With HSE06+D3, we obtain for AlGa2Te3 (No. 12) a BTE-calculated a-axis lattice thermal conductivity κ_L at T = 300 K at the HSE06 level of 2.35 W m-1 K-1, a lattice thermal conductivity κ_b at 300 K from HSE06 BTE calculations of 8.43 W m-1 K-1, a HSE06 lattice thermal conductivity κ_lat in the c direction at 300 K from the phonon Boltzmann equation of 2.73 W m-1 K-1, a fraction of the scattering of heat-carrying phonons arising from four-phonon (4ph) processes in an HSE06 Boltzmann transport calculation at 300 K of 9.4 %, a lattice thermal conductivity along the most conductive direction at 300 K from the Boltzmann transport equation with HSE06 of 8.43 W m-1 K-1 and a Λ at κ_cum/κ_L = 0.5 (HSE06 phonon BTE, 300 K) of 43.9 nm. With HSE06, we obtain for Ca4HfO6 (No. 167) a BTE-calculated a-axis lattice thermal conductivity κ_L at T = 300 K at the HSE06 level of 1.70 W m-1 K-1, a lattice thermal conductivity κ_b at 300 K from HSE06 BTE calculations of 1.70 W m-1 K-1, a HSE06 lattice thermal conductivity κ_lat in the c direction at 300 K from the phonon Boltzmann equation of 3.17 W m-1 K-1, a Λ at κ_cum/κ_L = 0.5 (HSE06 phonon BTE, 300 K) of 7.3 nm, an isotropic average of κ_l at 300 K in the absence of isotopic disorder (HSE06 Boltzmann transport calculation) of 2.19 W m-1 K-1 and a fraction of the scattering of heat-carrying phonons arising from four-phonon (4ph) processes in an HSE06 Boltzmann transport calculation at 300 K of 13.6 %. Calculations on MnO4Rh2 (No. 10) with HSE06 (remark: without scattering by spins) yield a BTE-calculated a-axis lattice thermal conductivity κ_L at T = 300 K at the HSE06 level of 12.13 W m-1 K-1, a lattice thermal conductivity κ_b at 300 K from HSE06 BTE calculations of 14.70 W m-1 K-1, a HSE06 lattice thermal conductivity κ_lat in the c direction at 300 K from the phonon Boltzmann equation of 4.57 W m-1 K-1, an isotropic average of κ_l at 300 K in the absence of isotopic disorder (HSE06 Boltzmann transport calculation) of 10.02 W m-1 K-1 and a lattice thermal conductivity along the most conductive direction at 300 K from the Boltzmann transport equation with HSE06 of 14.70 W m-1 K-1.